Simulation summary

* Cs2GeTe4 (Pnma, #62): r²SCAN lattice thermal conductivity along a at 300 K by the Boltzmann equation in r2SCAN 0.23 W/(m K), lattice thermal conductivity along b at 300 K by the Boltzmann equation in r2SCAN 0.47 W/(m K), lattice thermal conductivity along c at 300 K by the Boltzmann equation in r2SCAN 0.31 W/(m K), free path beyond which half of the heat is carried at 300 K by the Boltzmann equation in r2SCAN 9.0 nm, mean lattice thermal conductivity with one isotope of each element at 300 K by the Boltzmann equation in r2SCAN 0.34 W/(m K), share of the heat-carrying phonons' scattering that is by four-phonon collisions at 300 K by the Boltzmann equation in r2SCAN 11.1 %
* GaAl3P4 (P-43m): r²SCAN lattice thermal conductivity along a at 300 K by the Boltzmann equation in r2SCAN 48.99 W/(m K), lattice thermal conductivity along b at 300 K by the Boltzmann equation in r2SCAN 48.99 W/(m K), lattice thermal conductivity along c at 300 K by the Boltzmann equation in r2SCAN 48.99 W/(m K), free path beyond which half of the heat is carried at 300 K by the Boltzmann equation in r2SCAN 226.9 nm, mean lattice thermal conductivity with one isotope of each element at 300 K by the Boltzmann equation in r2SCAN 50.29 W/(m K), share of the heat-carrying phonons' scattering that is by four-phonon collisions at 300 K by the Boltzmann equation in r2SCAN 5.9 %